r²SCAN run on MgCd2Zn2Se5 (Imm2) finished: lowest zone-center optical phonon frequency (negative if imaginary) = 37.01 cm^-1, mean κ_lat (T = 300 K) = 5.810 W/m·K, average κ_L at 300 K (isotopically pure) = 5.968 W/m·K
HSE run on Ba3Tb2O5Cl2 (I4/mmm) finished: calculated band gap = 3.5 eV